Simulation summary

Within r2SCAN, AlPd₁₂Mg₃ (P4/mmm, No. 123) is found to have an interband contribution to ε2 at 3 eV of 11 and an interband contribution to ε2 at 5 eV of 4.6.
Sc3Fe4Ge4 (Immm) was studied in r2SCAN, where its worst-axis ρ0λ equals 35.1 ×10⁻¹⁶ Ω m².
Pb₃Mg₃TeO₁₄P₂ (P321, No. 150) was studied in r2SCAN (remark: signs depend on the cell's orientation), where its piezoelectric constant e11 equals 0.61 C m⁻² and its piezoelectric constant e14 equals -0.72 C m⁻².
Within r2SCAN, HoAl2 (Fd-3m) is found to have a real relative permittivity (n² − k²) at 633 nm of 4.1 and an ε″(633 nm) of 38.
Within r2SCAN, Tl₂PdEu (Cmcm, No. 63) is found to have an interband contribution to ε2 at 3 eV of 12 and an interband contribution to ε2 at 5 eV of 4.5.
MnZnSrF₆ (P312, No. 149) was studied in r2SCAN+U, where its mean force-constant self-term for Sr equals 119 N/m, its mean force-constant self-term for Zn equals 182 N/m, its mean force-constant self-term for Mn equals 179 N/m and its mean force-constant self-term for F equals 90 N/m.
Ga₂CuSc (Cmcm, No. 63) was studied in r2SCAN, where its formation enthalpy equals -0.47 eV per atom.
CdMgCaCl₆ (P3̄1c, No. 163) was studied in r2SCAN+rVV10, where its effective mass of electrons equals 0.56 mₑ.